{"compound": "SrN2", "space_group": "I4/mmm", "method": "r2SCAN", "elastic constant (C11) [GPa]": 120, "elastic constant (C12) [GPa]": 52.9, "elastic constant (C13) [GPa]": 17.5, "elastic constant (C33) [GPa]": 283, "elastic constant (C44) [GPa]": 17.0, "elastic constant (C66) [GPa]": 57.2}
{"compound": "MgCr2B2", "space_group": "I4/mmm, #139", "system": "without spin polarization", "method": "r2SCAN", "shear modulus [GPa]": 77, "Young's modulus [GPa]": 205}
{"compound": "orthorhombic VIr", "method": "r2SCAN", "density [g/cm³]": 14.85, "energy above competing phases [meV/atom]": -47, "cohesive energy [eV/atom]": 6.50, "states at Fermi level [per eV per atom]": 0.38}
{"compound": "amorphous Sc0.6Si0.4O1.46N0.16 on GaN", "method": "r2SCAN with hybrid band edges", "remark": "a learned potential made the glass", "hole barrier [eV]": 0.577}